Calculated properties

r²SCAN with HSE06 band edges run on SbO2F (Cc, no. 9), C_O, site 4a at 0.24 0.38 0.26, in equilibrium with the phases into which the crystal would decompose (remark: further charges may be stable) finished: defect formation energy of the +2 charge state for E_F at the valence band edge = 3.64 eV, defect formation energy of the +1 charge state for E_F at the valence band edge = 6.17 eV, defect formation energy of the 0 charge state for E_F at the valence band edge = 8.44 eV, defect formation energy of the -1 charge state for E_F at the valence band edge = 11.24 eV, defect formation energy of the -2 charge state for E_F at the valence band edge = 14.11 eV
HSE06 fit to orders, Monte Carlo run on Fe3O2F5 (P2_1/c, no. 14), transition: Néel finished: Néel temperature from HSE06 energy mapping = 302 K
HSE06+BSE run on TeSO4 (C2/c, no. 15), at 4 GPa finished: E_b (lowest direct exciton) = 1.628 eV, lowest optically allowed excitonic transition energy = 2.396 eV
r²SCAN+rVV10 run on HfS3 (Cmcm, no. 63), (010)-oriented surface, 2 S termination above Hf finished: change in distance of the outermost S atoms from the slab midplane on relaxation = 0.01 Å
r²SCAN run on B2 YbCd, (111)-oriented surface, Cd termination above Yb finished: work function φ = 3.39 eV
r²SCAN run on Na2Cr2HfS6 (C2/m, no. 12) finished: shortest Cr–S bond length = 2.43 Å, shortest Hf–S bond length = 2.54 Å, shortest Na–S bond length = 2.82 Å
r²SCAN+rVV10 run on CsTl4Sb2 (Cmmm, no. 65) finished: Sb 5s orbital occupancy per atom = 1.7, mean energy of the filled antimony 5s states measured from the Fermi level = -8.92 eV, Sb 5p orbital occupancy per atom = 3.5, mean energy of the filled antimony 5p states measured from the Fermi level = -2.28 eV
HSE06 run on Sr2ZnPtO6 (R-3, no. 148) finished: high-frequency dielectric constant = 11.1, refractive index = 3.34, birefringence δ = 0.197, below-gap reflectance = 0.290, electronic polarizability volume = 22.9 Å³ per formula unit